{"compound": "Ba8PtAu4", "space_group": "R-3m", "method": "r2SCAN", "permittivity at 633 nm (ε1)": -6.7, "permittivity at 633 nm (ε2)": 7.7}
{"compound": "La3GeTe2", "space_group": "Immm", "method": "r²SCAN+rVV10", "reflectance (450 nm) [%]": 31, "reflectance (550 nm) [%]": 32, "reflectance (633 nm) [%]": 30, "reflectance (650 nm) [%]": 30}
{"compound": "SrMnFeP2", "space_group": "I-4m2, #119", "method": "r²SCAN+SOC", "orbital moments (spins along a, Fe) [μB]": 0.079}
{"compound": "monoclinic Al2O3(100)/orthorhombic KAuO2(010) interface", "method": "r²SCAN+rVV10", "work of separation [J/m²]": 0.293, "shortest distance across [Å]": 2.95, "interface dipole [eV]": 0.607}
{"compound": "Ca3IrIn3Sn2", "space_group": "P-62m", "method": "r2SCAN", "states at the Fermi level per eV per atom of its element (Ca 3d)": 0.49, "states at the Fermi level per eV per atom of its element (Ir 5d)": 0.67, "states at the Fermi level per eV per atom of its element (In 5s)": 0.081, "states at the Fermi level per eV per atom of its element (In 5p)": 0.63, "states at the Fermi level per eV per atom of its element (Sn 5s)": 0.021, "states at the Fermi level per eV per atom of its element (Sn 5p)": 0.67}
{"compound": "Zn2FeSbO6", "space_group": "R3, #146", "method": "HSE06", "sizes of the largest moments within atomic spheres (Fe) [μB]": 4.05, "sizes of the largest moments within atomic spheres (O) [μB]": 0.10}
{"compound": "Zr2MnAg", "space_group": "P4/mmm, #123", "method": "r2SCAN", "plasma frequency [eV]": 4.92, "rms Fermi velocity [×10⁵ m/s]": 5.24, "resistivity times mean free path [×10⁻¹⁶ Ω m²]": 11.0, "lowest plasma frequency [eV]": 4.92, "highest plasma frequency [eV]": 4.93, "resistivity times mean free path along best axis [×10⁻¹⁶ Ω m²]": 10.7}
{"compound": "La2TeO5", "space_group": "P21/c, #14", "method": "r2SCAN", "shear modulus [GPa]": 43.1, "Young's modulus [GPa]": 113, "Poisson ratio": 0.31, "density [g/cm³]": 6.29, "hydrostatic bulk modulus [GPa]": 97.0, "universal anisotropy index": 0.18}
{"compound": "SrNi6As2", "space_group": "P4/mmm, #123", "method": "r2SCAN", "states at the Fermi level per eV per atom of its element (Sr 4d)": 0.22, "states at the Fermi level per eV per atom of its element (Ni 3d)": 0.87, "states at the Fermi level per eV per atom of its element (As 4s)": 0.031, "states at the Fermi level per eV per atom of its element (As 4p)": 0.44}
{"compound": "Ni2IrPdSi2", "space_group": "P4mm", "method": "r2SCAN", "permittivity at 633 nm (ε1)": 5.2, "permittivity at 633 nm (ε2)": 21}
{"compound": "Sr3In4", "space_group": "Immm, #71", "method": "r²SCAN+SOC", "volume [Å³/atom]": 33.6}
{"compound": "silver(I) iodate (AgIO3)", "space_group": "Pbca, #61", "method": "r²SCAN+rVV10", "energy above hull [meV/atom]": 0.0, "cohesive energy [eV/atom]": 3.00, "density [g/cm³]": 6.42, "formation energy with spin-orbit coupling [eV/atom]": -0.355, "experiment": "AgIO3 (Pca21): formation enthalpy -42.02 kcal/mol (298 K); AgIO3 (orthorhombic, Pca21): density 5.89 g/cm³"}
{"compound": "TaNbVC2", "space_group": "R3m, #160", "method": "PBEsol+DMFT", "largest lasting moment of a d shell in the paramagnet [μB]": 0.126, "largest instantaneous moment of a d shell [μB]": 1.750}
{"compound": "BiTaF8", "space_group": "P21/m, #11", "method": "r²SCAN shifted to the HSE06 gap+SOC", "refractive index at long wavelengths": 1.64, "electronic permittivity": 2.70, "refractive index at 589 nm": 1.66, "birefringence at long wavelengths": 0.046, "birefringence at 589 nm": 0.050, "Abbe number": 45}
{"compound": "rhombohedral Pt2Te3(0001)/rock-salt MgO(100) interface", "method": "r²SCAN+rVV10", "remark": "this method failed a lab check: work of separation", "work of separation [J/m²]": 0.354}
{"compound": "Ca5Ga6O14", "space_group": "Cmc21, #36", "system": "nitrogen-on-oxygen substitution (N(O)), 8b (0.13 0.12 0.38), allowed μ_i giving the lowest defect E_form", "method": "r²SCAN with HSE06 band edges", "remark": "further charges may be stable", "formation energy with Fermi level in mid gap [eV]": 2.31}